{"formula": "trigonal LiInI4", "sg": "P-3m1", "xc": "PBE+D3(BJ)", "volume of the unit cell (12 atoms) [Å³]": 385.5}
{"formula": "orthorhombic NbCr2InB4", "sg": "Pmmm", "xc": "N12", "volume of the unit cell [Å³]": 81.49, "number of atoms in the cell": 8, "volume per atom [Å³]": 10.19}